formula  space group  system  theory  remark  result  measured
Sc3PdGa3Ge2  #189  -  r²SCAN  -  reflectance dip wavelength 520 nm; dip reflectivity R_dip 50 %  -
Fe3Al  I4/mmm  -1% biaxial strain in the (001) plane  OFR2  -  DOS near EF (about ±0.2 eV) 0.820 states/eV per atom; spin polarization around the Fermi energy -55.23 %; maximum local spin moment 2.337 μ_B  unstrained Fe3Al (Fm-3m): ordered moment 2.14 μB (for Fe, Fe I site)
GaAl2CrS6  #15  at a temperature of 600 K  r²SCAN  -  lattice contribution to the thermal conductivity 2.4 W/(m·K); kL (no isotope scattering) 2.4 W/(m·K); lattice thermal conductivity at a crystallite size of 100 nm 1.7 W/(m·K); lattice thermal diffusivity αL 1.1 mm²/s; volumetric specific heat at constant volume 2.09 MJ/(m³ K); anharmonic phonon line width in % of frequency (heat-capacity-weighted average) 4.6  -
Y3Cu2Sn4  #12  -  r²SCAN  -  main component Vzz of the EFG tensor at Cu 1.82 ×10²¹ V/m²; EFG asymmetry parameter η at the Cu site 0.92; absolute value of the nuclear quadrupole coupling constant of copper 9.69 MHz; highest ν_NQR(Cu) 5.48 MHz  -
LiPrO2  #14  carbon at the oxygen position (C_O), on the 4e position, fractional coordinates 0.41, 0.24, 0.98  r2SCAN with HSE06 band edges  further charges may be stable; 4f levels left out  transition level ε(0/−) measured from the VBM 2.79 eV; transition level ε(0/−) measured down from the CBM 2.17 eV; transition level ε(−/2−) measured from the VBM 3.51 eV; transition level ε(−/2−) measured down from the CBM 1.45 eV  -
CsS2AtO8  #12  -  r²SCAN  -  main component Vzz of the EFG tensor at Cs -2.13 ×10²¹ V/m²; EFG asymmetry parameter η at the Cs site 0.17; absolute value of the nuclear quadrupole coupling constant of cesium 0.176 MHz; highest ν_NQR(Cs) 0.038 MHz; main component Vzz of the EFG tensor at S -5.29 ×10²¹ V/m²; EFG asymmetry parameter η at the S site 0.43  -
a-SiBCN (atomic ratio Si:B:C:N = 46:15:11:28, density 2.865 g/cm³)  -  -  r2SCAN+rVV10  a learned potential made the glass  Cahill-Pohl lower limit to the thermal conductivity at room temperature 1.6 W/(m·K); κ_min (Cahill-Pohl, high-T limit) 2.4 W/(m·K); compressional wave velocity 10.0 km/s; shear wave speed 5.77 km/s  -
Ba3Sb2O8  #166  -  HSE  -  calculated electronic band gap 4.7 eV  -